monoclinic Al2PuCmO6 [Cm] was studied in r²SCAN, where its distance to the convex hull equals 5 meV atom⁻¹, its cohesive energy per atom equals 6.57 eV atom⁻¹, its ρ equals 10.08 g/cc, its total magnetic moment equals 2 μB per formula unit and its heat of formation with spin-orbit effects included equals -3.424 eV atom⁻¹.

tetragonal Ag2WS4 (silver tungsten sulfide) [I-42m] was studied in r2SCAN+rVV10, where its distance to the convex hull equals 106 meV atom⁻¹, its cohesive energy per atom equals 4.21 eV atom⁻¹, its ρ equals 5.23 g/cc and its heat of formation with spin-orbit effects included equals -0.334 eV atom⁻¹.

Within r²SCAN, monoclinic Ba2MgSi2O7 (barium magnesium disilicate) [C2/c] is found to have a distance to the convex hull of 0.0 meV atom⁻¹, a cohesive energy per atom of 6.14 eV atom⁻¹ and a ρ of 4.33 g/cc. Experimentally, Ba2MgSi2O7 (phase not stated) has a density of 4.26 g/cm³ (Eu-doped).

monoclinic ZnCu2B2O6 [P21/c] was studied in r2SCAN+U, where its distance to the convex hull equals 42 meV atom⁻¹ and its ρ equals 4.67 g/cc.

TiSn6F16 [C2/c] was studied in r2SCAN+rVV10, where its distance to the convex hull equals 0.0 meV atom⁻¹, its cohesive energy per atom equals 4.47 eV atom⁻¹, its ρ equals 4.81 g/cc and its heat of formation with spin-orbit effects included equals -2.722 eV atom⁻¹.

rhombohedral RuThH6 [R-3m] was studied in r²SCAN, where its distance to the convex hull equals 0.0 meV atom⁻¹, its cohesive energy per atom equals 3.76 eV atom⁻¹, its ρ equals 8.25 g/cc and its heat of formation with spin-orbit effects included equals -0.475 eV atom⁻¹.

rhombohedral Pb4BaCl10 [R-3m] was studied in r2SCAN+rVV10, where its distance to the convex hull equals 34 meV atom⁻¹, its cohesive energy per atom equals 3.59 eV atom⁻¹, its ρ equals 5.06 g/cc and its heat of formation with spin-orbit effects included equals -1.654 eV atom⁻¹.

triclinic C9H12N2O6 [P1] was studied in r2SCAN+rVV10, where its distance to the convex hull equals 202 meV atom⁻¹, its cohesive energy per atom equals 4.77 eV atom⁻¹ and its ρ equals 1.71 g/cc.

cubic TmNaRb2Cl6 [Fm-3m] was studied in r2SCAN+rVV10 (remark: 4f levels left out), where its distance to the convex hull equals 11 meV atom⁻¹ and its ρ equals 3.34 g/cc.

Within r2SCAN+rVV10, triclinic SnPF7 [P1] is found to have a distance to the convex hull of 0.0 meV atom⁻¹, a cohesive energy per atom of 4.21 eV atom⁻¹, a ρ of 4.23 g/cc and a heat of formation with spin-orbit effects included of -2.736 eV atom⁻¹.

Within r²SCAN, alpha-sodium molybdate is found to have a distance to the convex hull of 0.0 meV atom⁻¹, a cohesive energy per atom of 4.97 eV atom⁻¹ and a ρ of 3.67 g/cc. In experiments on it, the density is 3.5 g/cm³.

Within r2SCAN+U, Sr3Cr2ZrO9 [C2] is found to have a distance to the convex hull of 32 meV atom⁻¹ and a ρ of 5.51 g/cc.

monoclinic Pu2AcK3S6 [C2/m] was studied in r2SCAN+rVV10, where its distance to the convex hull equals 9 meV atom⁻¹, its cohesive energy per atom equals 4.74 eV atom⁻¹, its ρ equals 5.04 g/cc and its heat of formation with spin-orbit effects included equals -2.023 eV atom⁻¹.

Ba2Cu2NpS5 [C2/m] was studied in r²SCAN, where its distance to the convex hull equals 0.0 meV atom⁻¹, its cohesive energy per atom equals 4.83 eV atom⁻¹, its ρ equals 5.68 g/cc and its heat of formation with spin-orbit effects included equals -1.710 eV atom⁻¹.

Within r2SCAN+rVV10, monoclinic CeBaNa2Cl8 [P2/m] is found to have a distance to the convex hull of 65 meV atom⁻¹, a cohesive energy per atom of 3.98 eV atom⁻¹ and a ρ of 3.11 g/cc.

YPdTeO6 [P-31c] was studied in r²SCAN, where its distance to the convex hull equals 16 meV atom⁻¹, its cohesive energy per atom equals 4.79 eV atom⁻¹, its ρ equals 6.03 g/cc and its heat of formation with spin-orbit effects included equals -1.720 eV atom⁻¹.

Within r²SCAN, rhombohedral TaInMg2O6 [R3] is found to have a distance to the convex hull of 21 meV atom⁻¹, a cohesive energy per atom of 5.85 eV atom⁻¹, a ρ of 6.53 g/cc and a heat of formation with spin-orbit effects included of -2.763 eV atom⁻¹.

Within r²SCAN, tetragonal CsYB4H16 [I41/a] is found to have a distance to the convex hull of 0.0 meV atom⁻¹, a cohesive energy per atom of 3.42 eV atom⁻¹ and a ρ of 1.75 g/cc.

trigonal ZnTc2O8 (zinc pertechnetate) [P-3m1] was studied in r2SCAN+rVV10, where its distance to the convex hull equals 0.0 meV atom⁻¹, its cohesive energy per atom equals 4.96 eV atom⁻¹ and its ρ equals 3.88 g/cc.

Within r2SCAN+U, monoclinic U3Ba4O10 [C2] is found to have a distance to the convex hull of 42 meV atom⁻¹ and a ρ of 7.54 g/cc.

Within r2SCAN+rVV10, orthorhombic CuGdCaTeSe2 [Cmcm] is found to have a distance to the convex hull of 47 meV atom⁻¹, a cohesive energy per atom of 4.67 eV atom⁻¹, a ρ of 5.91 g/cc and a heat of formation with spin-orbit effects included of -1.579 eV atom⁻¹.

Sm3TaO7 [Cmcm] was studied in r²SCAN (remark: 4f levels left out), where its distance to the convex hull equals 0.0 meV atom⁻¹, its ρ equals 8.03 g/cc and its heat of formation with spin-orbit effects included equals -3.633 eV atom⁻¹.

trigonal SnLiKBr6 [P-31c] was studied in r2SCAN+rVV10, where its distance to the convex hull equals 43 meV atom⁻¹, its cohesive energy per atom equals 2.90 eV atom⁻¹, its ρ equals 3.72 g/cc and its heat of formation with spin-orbit effects included equals -1.239 eV atom⁻¹.

monoclinic Ba2CuB2O6 [C2/m] was studied in r²SCAN, where its distance to the convex hull equals 6 meV atom⁻¹, its cohesive energy per atom equals 5.99 eV atom⁻¹ and its ρ equals 5.04 g/cc.